Simulation summary

## HgZn2Se2S (Cmc21)
HSE06 with spin-orbit coupling where it matters, at 300 K results
HSE06 density-of-states hole mass m_dh: 0.70 mₑ

## PtSnSe (P213), carriers: holes
HSE06 with spin-orbit coupling where it matters, at 300 K results
HSE06 density-of-states hole mass m_dh: 1.10 mₑ